Simulation summary

Ir5RuSc6 [No. 65] | r2SCAN | energy above hull (E_hull) 0.0 meV per atom | E_coh 6.57 eV per atom | total density of states (TDOS) at E_F 0.22 per eV per atom | unrenormalised electronic heat capacity coefficient 6.1 mJ/(mol K²) | D_calc 11.18 g/cm3 | formation energy per atom including spin-orbit coupling -1.047 eV per atom
Pt4PrB [No. 191] | r2SCAN (remark: 4f levels left out) | energy above hull (E_hull) 3 meV per atom | total density of states (TDOS) at E_F 0.28 per eV per atom | unrenormalised electronic heat capacity coefficient 4.02 mJ/(mol K²) | D_calc 15.55 g/cm3 | formation energy per atom including spin-orbit coupling -0.810 eV per atom
UPtCsSe3 [No. 63] | r²SCAN+rVV10 | energy above hull (E_hull) 28 meV per atom | E_coh 4.75 eV per atom | total density of states (TDOS) at E_F 0.41 per eV per atom | unrenormalised electronic heat capacity coefficient 5.88 mJ/(mol K²) | D_calc 7.88 g/cm3 | formation energy per atom including spin-orbit coupling -1.248 eV per atom
Zn3Ni4V [No. 123] | r2SCAN | energy above hull (E_hull) 11 meV per atom | E_coh 3.69 eV per atom | total density of states (TDOS) at E_F 0.52 per eV per atom | unrenormalised electronic heat capacity coefficient 9.68 mJ/(mol K²) | D_calc 8.64 g/cm3
AuSb2S2 [No. 11] | r²SCAN+rVV10 | energy above hull (E_hull) 112 meV per atom | E_coh 3.22 eV per atom | total density of states (TDOS) at E_F 0.18 per eV per atom | unrenormalised electronic heat capacity coefficient 2.10 mJ/(mol K²) | D_calc 6.43 g/cm3 | formation energy per atom including spin-orbit coupling -0.103 eV per atom
FeZnPb2O6 [No. 146] | r²SCAN+U | energy above hull (E_hull) 75 meV per atom | total density of states (TDOS) at E_F 0.08 per eV per atom | unrenormalised electronic heat capacity coefficient 2.0 mJ/(mol K²) | D_calc 8.44 g/cm3 | formation energy per atom including spin-orbit coupling -1.257 eV per atom
CuMn2Ti3 [No. 123] | r2SCAN | energy above hull (E_hull) 21 meV per atom | E_coh 4.18 eV per atom | total density of states (TDOS) at E_F 0.97 per eV per atom | unrenormalised electronic heat capacity coefficient 13.80 mJ/(mol K²) | D_calc 6.08 g/cm3
AlFe4Nb [No. 216] | r2SCAN | energy above hull (E_hull) 35 meV per atom | E_coh 4.92 eV per atom | total density of states (TDOS) at E_F 0.49 per eV per atom | unrenormalised electronic heat capacity coefficient 6.90 mJ/(mol K²) | D_calc 7.28 g/cm3
CoVSc [No. 74] | r2SCAN | energy above hull (E_hull) 95 meV per atom | E_coh 4.58 eV per atom | total density of states (TDOS) at E_F 0.77 per eV per atom | unrenormalised electronic heat capacity coefficient 5.46 mJ/(mol K²) | D_calc 5.81 g/cm3
ZnPd2Sr6 [No. 162] | r2SCAN | energy above hull (E_hull) 53 meV per atom | E_coh 2.59 eV per atom | total density of states (TDOS) at E_F 0.38 per eV per atom | unrenormalised electronic heat capacity coefficient 8.10 mJ/(mol K²) | D_calc 3.65 g/cm3
Pt9CaSr2 [No. 166] | r2SCAN | energy above hull (E_hull) 32 meV per atom | E_coh 5.51 eV per atom | total density of states (TDOS) at E_F 0.57 per eV per atom | unrenormalised electronic heat capacity coefficient 16.1 mJ/(mol K²) | D_calc 14.35 g/cm3 | formation energy per atom including spin-orbit coupling -0.741 eV per atom
CuCo2Ge [No. 139] | r2SCAN | energy above hull (E_hull) 113 meV per atom | E_coh 4.25 eV per atom | total density of states (TDOS) at E_F 0.67 per eV per atom | unrenormalised electronic heat capacity coefficient 6.32 mJ/(mol K²) | D_calc 9.28 g/cm3
CuPt6Ta [No. 123] | r2SCAN | energy above hull (E_hull) 0.0 meV per atom | E_coh 6.25 eV per atom | total density of states (TDOS) at E_F 0.79 per eV per atom | unrenormalised electronic heat capacity coefficient 14.88 mJ/(mol K²) | D_calc 19.56 g/cm3 | formation energy per atom including spin-orbit coupling -0.488 eV per atom
Zn3Co4V [No. 139] | r2SCAN | energy above hull (E_hull) 67 meV per atom | E_coh 3.54 eV per atom | total density of states (TDOS) at E_F 0.42 per eV per atom | unrenormalised electronic heat capacity coefficient 7.84 mJ/(mol K²) | D_calc 8.54 g/cm3
Ag3Pd2Ca3 [No. 189] | r2SCAN | energy above hull (E_hull) 26 meV per atom | E_coh 3.34 eV per atom | total density of states (TDOS) at E_F 0.37 per eV per atom | unrenormalised electronic heat capacity coefficient 6.96 mJ/(mol K²) | D_calc 6.11 g/cm3
SnGa2AgBa [No. 44] | r2SCAN | energy above hull (E_hull) 43 meV per atom | E_coh 3.20 eV per atom | total density of states (TDOS) at E_F 0.39 per eV per atom | unrenormalised electronic heat capacity coefficient 4.55 mJ/(mol K²) | D_calc 6.72 g/cm3 | formation energy per atom including spin-orbit coupling -0.428 eV per atom
GaAg3Sr2 [No. 25] | r2SCAN | energy above hull (E_hull) 49 meV per atom | E_coh 2.82 eV per atom | total density of states (TDOS) at E_F 0.70 per eV per atom | unrenormalised electronic heat capacity coefficient 9.90 mJ/(mol K²) | D_calc 6.00 g/cm3
Sr2Pt6GeSi [C2/m] | r2SCAN | energy above hull (E_hull) 64 meV per atom | E_coh 5.44 eV per atom | total density of states (TDOS) at E_F 0.27 per eV per atom | unrenormalised electronic heat capacity coefficient 6.4 mJ/(mol K²) | D_calc 11.71 g/cm3 | formation energy per atom including spin-orbit coupling -0.775 eV per atom
Al16Pt9Ba2 [No. 71] | r2SCAN | energy above hull (E_hull) 8 meV per atom | E_coh 5.15 eV per atom | total density of states (TDOS) at E_F 0.36 per eV per atom | unrenormalised electronic heat capacity coefficient 22.7 mJ/(mol K²) | D_calc 8.67 g/cm3 | formation energy per atom including spin-orbit coupling -0.968 eV per atom
Pd12TiY3 [No. 123] | r2SCAN | energy above hull (E_hull) 3 meV per atom | E_coh 4.97 eV per atom | total density of states (TDOS) at E_F 0.30 per eV per atom | unrenormalised electronic heat capacity coefficient 11.4 mJ/(mol K²) | D_calc 9.98 g/cm3
Zn2Au2Ni [No. 12] | r2SCAN | energy above hull (E_hull) 65 meV per atom | E_coh 3.03 eV per atom | total density of states (TDOS) at E_F 0.36 per eV per atom | unrenormalised electronic heat capacity coefficient 4.30 mJ/(mol K²) | D_calc 13.3 g/cm3 | formation energy per atom including spin-orbit coupling -0.159 eV per atom
Ga2RhMgSc4 [No. 166] | r2SCAN | energy above hull (E_hull) 49 meV per atom | E_coh 4.24 eV per atom | total density of states (TDOS) at E_F 0.47 per eV per atom | unrenormalised electronic heat capacity coefficient 8.88 mJ/(mol K²) | D_calc 4.89 g/cm3
Bi2IrMg8 [No. 12] | r2SCAN | energy above hull (E_hull) 88 meV per atom | E_coh 2.51 eV per atom | total density of states (TDOS) at E_F 0.33 per eV per atom | unrenormalised electronic heat capacity coefficient 8.6 mJ/(mol K²) | D_calc 5.34 g/cm3 | formation energy per atom including spin-orbit coupling -0.183 eV per atom
tantalum dioxide (TaO2) [No. 141] | r2SCAN | energy above hull (E_hull) 113 meV per atom | E_coh 7.32 eV per atom | total density of states (TDOS) at E_F 0.21 per eV per atom | unrenormalised electronic heat capacity coefficient 1.50 mJ/(mol K²) | D_calc 10.04 g/cm3 | formation energy per atom including spin-orbit coupling -2.773 eV per atom [expt.: TaO2 (phase not stated): density 10 g/cm³ (tetragonal)]